Calculations on the a-Al$_2$O$_3$/YZr interface with r²SCAN (remark: a learned potential made the glass) yield a work function of the parted electrode of 2.853 eV and a unrelaxed work of separation of 3.931 J/m². Calculations on NiPb on amorphous ZrO2 with r²SCAN (remark: a learned potential made the glass) yield a work function of the parted electrode of 3.951 eV and a unrelaxed work of separation of 0.216 J/m². Calculations on the a-Al$_2$O$_3$/crystalline Os$_3$Hf interface, interfacial oxygen 7 nm⁻² with r²SCAN (remark: a learned potential made the glass) yield a work function of the parted electrode of 4.549 eV and a unrelaxed work of separation of 2.263 J/m². With r²SCAN, we obtain for Ni3Pt on amorphous HfO2 (remark: a learned potential made the glass) a work function of the parted electrode of 4.519 eV and a unrelaxed work of separation of 1.905 J/m². With r²SCAN, we obtain for the a-Al$_2$O$_3$/crystalline Al$_3$Ta interface, interfacial oxygen 7 nm⁻² (remark: a learned potential made the glass) a work function of the parted electrode of 4.191 eV and a unrelaxed work of separation of 1.929 J/m². With r²SCAN, we obtain for Mo3Ni on amorphous ZrO2 (remark: a learned potential made the glass) a work function of the parted electrode of 4.136 eV and a unrelaxed work of separation of 2.767 J/m². With r²SCAN, we obtain for the a-HfO$_2$/crystalline HfTiN$_2$ interface, interfacial oxygen 2 nm⁻² (remark: a learned potential made the glass) a work function of the parted electrode of 4.830 eV and a unrelaxed work of separation of 4.074 J/m². With r²SCAN, we obtain for the a-ZrO$_2$/LuZr interface (remark: a learned potential made the glass) a work function of the parted electrode of 3.183 eV and a unrelaxed work of separation of 4.523 J/m².